First-principles data

- Cd2HgSeTe2 in No. 8: Stillinger-Weber (force field) volume per atom 32 Å³ per atom